Simulation summary

Ca4Bi2O [I4/mmm] by G0W0 with spin-orbit coupling => computed band gap 1.49 eV
PtAg₅ [No. 164] by DFT (r2SCAN) => net moment 0.00 μB per atom
LiLa2RuO6 [P21/c], at 300 K by DFT (r2SCAN) => median free path (heat carriers) 43 nm, median speed (heat carriers) 2.8 km/s, median lifetime (heat carriers) 14 ps
Mo6N7 [Fm-3m] by DFT (r2SCAN) => density 7.92 g/cm³, energy above competing phases 137 meV/atom, cohesive energy 5.63 eV/atom, states at Fermi level 0.16 per eV per atom